DFT results

Mn2Fe3Pd3 (space group P-4m2) by r2SCAN meta-GGA -> G-modulus 45 GPa, Young's modulus of elasticity 124 GPa
CeCaLi₂Cl₈ (space group P1̄, no. 2) by r²SCAN+rVV10 -> energy above the hull (EAH) 52 meV atom⁻¹, E_coh per atom 4.01 eV/atom, ρ 2.52 g/cm^3
PtRhNi (space group Cmcm, no. 63) by r2SCAN meta-GGA -> volume magnetization μ_0M 0.64 T, degree of spin polarisation at the Fermi energy -42 %
Th₂CsTe₃ (space group P3̄m1, no. 164) by DFT (PBEsol) -> formation energy from the elements -1.16 eV/atom
InCuLa₂ (space group Fm3̄m, no. 225) by r2SCAN meta-GGA -> formation energy from the elements -0.32 eV/atom
Tl3ThF7 (space group Cmcm) by r2SCAN meta-GGA -> electron Fröhlich parameter α_e 4.17, conduction-band polaron binding energy 143 meV, mean LO phonon frequency ω_LO 33 meV
Ca₃SiF₂ (space group Cmcm, no. 63) by DFT (PBEsol) (remark: doubtful) -> total (electronic + ionic) dielectric constant 24.8
Sn₂AgSe₄ (space group I4̄, no. 82) by r²SCAN+rVV10 -> unscreened free-carrier plasma energy ħω_p 2.43 eV, minimum unscreened plasma energy over polarizations 0.63 eV, lowest volume plasmon energy E_p 0.87 eV, interband absorption onset energy 1.00 eV, width of the transparency window above the plasmon 0.14 eV, solar absorptance α_s (opaque) 68 %
Sb₂S₂Se (space group C2/m, no. 12), neutral vacant Sb site (Va(Sb)) (3-fold site), vs. pure elements, 30 atoms/cell by rev-vdW-DF2 (remark: doubtful: it includes the strain energy of another functional's geometry) -> defect formation energy 2.48 eV
Ni₂La₃As₂N₃ (space group I4/mmm, no. 139) by r2SCAN meta-GGA -> mean Bader charge on lanthanum atoms 1.76 e, mean Bader charge on nickel atoms -0.02 e, mean Bader charge on arsenic atoms -0.05 e, mean Bader charge on nitrogen atoms -1.71 e
Ni₂CoSc₄ (space group R3̄m, no. 166) by r2SCAN meta-GGA -> ρ × λ (worst axis) 19.3 ×10⁻¹⁶ Ω m²
Ag(111) on AlF3(11−20) (rhombohedral trifluoride structure) by r²SCAN+rVV10 -> interfacial distance 2.70 Å
AlGaSb₂ (110) contacted by Ni₃B by r²SCAN with HSE06 band edges (remark: this method failed its lab check) -> Schottky barrier to the conduction band 0.39 eV, Schottky barrier to the valence band 0.45 eV
cubic TiNiSn (100) on tetragonal Ba₂ZrO₄ (001) by r²SCAN+rVV10 with HSE06 band edges -> valence band step from the substrate to the film 2.18 eV, conduction band step from the substrate to the film -1.83 eV
AgPd₉Mn₂ (space group P4/mmm, no. 123) by r2SCAN meta-GGA -> density of states at the Fermi energy 0.84 per eV per atom
strontium metatantalate (space group P3̄1m, no. 162) by r2SCAN meta-GGA -> magnetic moment 0.00 μ_B/atom